Calculations on orthorhombic cerium americium arsenide (CeAm₃As₄) (Cmmm) with r2SCAN+rVV10 yield a formation energy of -1.43 eV per atom.

With TM, we obtain for monoclinic zirconium molybdenum tin sulfide (ZrMoSn₂S₈) (C2/m) (remark: doubtful: it includes the strain energy of another functional's geometry) a formation energy of -0.76 eV per atom.

Calculations on triclinic cesium mercury fluoride (Cs₂Hg₂F₇) (P1̄) with r2SCAN meta-GGA yield a formation energy of -2.03 eV per atom.

With RPA@r2SCAN, we obtain for monoclinic NiCu₃Ag intermetallic (Cm) a formation energy of 0.09 eV per atom.

With r2SCAN+rVV10, we obtain for orthorhombic nickel titanium fluoride (NiTiF₈) (Cmm2) (non-spin-polarized) a formation energy of -2.61 eV per atom.

Calculations on InGaAl8As4Sb6 (Pm) with PBEsol+D3 (remark: doubtful: it includes the strain energy of another functional's geometry) yield a formation energy of -0.19 eV per atom.

With DFT (PBEsol), we obtain for GaSb4P2As3 (Imm2) a formation energy of 0.23 eV per atom.

Calculations on CuPdO2 (P42/mmc) with r2SCAN+U yield a formation energy of -0.75 eV per atom.

With r2SCAN meta-GGA, we obtain for monoclinic LiNbO₂F₂ (P2₁/c) a formation energy of -3.11 eV per atom.

Calculations on Au5Cd (P-62m) with DFT (PBEsol) yield a formation energy of -0.10 eV per atom.

With r2SCAN+rVV10, we obtain for orthorhombic Cd₂Be₃S₃Se₂ (Imm2) a formation energy of -0.92 eV per atom.

With r2SCAN meta-GGA, we obtain for monoclinic palladium titanium telluride (PdTi₅Te₁₀) (Cm) a formation energy of -0.76 eV per atom.

Calculations on orthorhombic VMnIrNi intermetallic (Pmmm) with optB86b-vdW (remark: doubtful: it includes the strain energy of another functional's geometry) yield a formation energy of -0.31 eV per atom.

With r2SCAN meta-GGA, we obtain for tetragonal praseodymium iron boride (PrFe₄B₄) (P4₂/n) a formation energy of -0.28 eV per atom.

Calculations on orthorhombic rubidium potassium silver chloride (Rb₂KAgCl₄) (Cmcm) with r2SCAN+rVV10 yield a formation energy of -1.83 eV per atom.

Calculations on monoclinic strontium zinc technetium oxide (Sr₆ZnTc₂O₁₂) (C2/m) with r2SCAN meta-GGA yield a formation energy of -2.55 eV per atom.